Computed values

Within r2SCAN meta-GGA, Sc3Al2B2 (scandium aluminum boride) (Cmmm) is found to have a unit cell volume of 211.4 Å³, a number of formula units Z of 2 and a volume per atom of 15.10 Å³.
Within DFT (PBE), rock-salt indium mononitride is found to have a unit-cell volume of 104.4 Å³ and a number of atoms in the cell of 8.
SrMgF4 (C2/c) was studied in r2SCAN meta-GGA, where its cell volume V (Z = 4) equals 329.3 Å³ and its volume per atom equals 13.72 Å³.
Within DFT (PBEsol), ZrMo3Tc4 intermetallic (Im-3m) is found to have a volume of the unit cell of 244.2 Å³ and a number of atoms in the cell of 16.
Within MACE-MPA-0 (machine-learned potential), Na2CdGeO4 (Pmm2) is found to have a unit cell volume (Z = 1) of 96.26 Å³.
Within DFT (PBEsol), LiYbTe2 (Fd-3m) is found to have a volume of the unit cell (Z = 16) of 1709 Å³.
Within DFT (PBE), Nd2Ni2In (P4/mbm) is found to have a unit cell volume (10 atoms) of 217.2 Å³ and a volume per atom of 21.72 Å³.
RbAl(CO3)2 (R-3m) was studied in r2SCAN+rVV10, where its unit-cell volume (hexagonal axes, Z = 3) equals 348.3 Å³ and its volume per atom equals 11.61 Å³.
Within r2SCAN meta-GGA, La4Ir3 intermetallic (R-3m) is found to have a conventional cell volume (hexagonal axes) of 544.5 Å³ and a number of atoms in the cell of 21.
aluminium (Al) was studied in EAM (force field), where its volume of the conventional unit cell (4 atoms) equals 66.44 Å³.
Within rev-vdW-DF2, PdBrI (R3m) is found to have a unit cell volume (hexagonal axes, Z = 3) of 235.6 Å³.
cristobalite-type boron orthophosphate was studied in r2SCAN meta-GGA, where its volume of the unit cell (Z = 2) equals 125.9 Å³.
RbP3 (rubidium phosphide) (I4/mcm) was studied in DFT (PBEsol), where its cell volume (16 atoms) equals 510.9 Å³.
Ba3SrO4 (barium strontium oxide) (Pm-3m) was studied in rigid-ion Morse (force field), where its unit-cell volume equals 159.6 Å³ and its number of atoms in the cell equals 8.
φ-AgIn2 (I4/mcm) was studied in DFT (PBEsol), where its cell volume V equals 261.3 Å³ and its number of formula units Z equals 4.
W2PtNi intermetallic (Pmmm) was studied in DFT (PBE), where its volume of the conventional unit cell equals 58.37 Å³, its number of formula units Z equals 1 and its volume per atom equals 14.59 Å³.
Cs2Rb2AuBr3 (cesium rubidium gold bromide) (Cmmm) was studied in DFT (PBEsol), where its volume of the conventional unit cell (16 atoms) equals 693.9 Å³.
Within MACE-MPA-0 (machine-learned potential), Cd2HgSe3 (cadmium mercury selenide) (Cc) is found to have a volume of the unit cell (Z = 4) of 733.7 Å³ and a volume per atom of 30.57 Å³.
Within DFT (PBEsol), AuCu (C2/m) is found to have a cell volume V (4 atoms) of 56.83 Å³ and a volume per atom of 14.21 Å³.
α-tetraphosphorus trisulfide was studied in SCAN, where its unit-cell volume (Z = 8) equals 1465 Å³.
Within r2SCAN meta-GGA, CsFe2As2 (cesium iron arsenide) (I4/mmm) is found to have a unit cell volume (10 atoms) of 242.7 Å³.
nickel monoboride (NiB) (Cmcm) was studied in optPBE-vdW, where its conventional cell volume equals 65.66 Å³, its number of atoms in the cell equals 8 and its volume per atom equals 8.207 Å³.
Within DFT-LDA, monoclinic GaAlO3 (C2/m) is found to have a conventional cell volume of 192.9 Å³ and a number of atoms in the cell of 20.
Within DFT (PBEsol), BaSr3Ag4As2Sb2 (Cm) is found to have a conventional cell volume of 637.5 Å³, a number of atoms in the cell of 24 and a volume per atom of 26.56 Å³.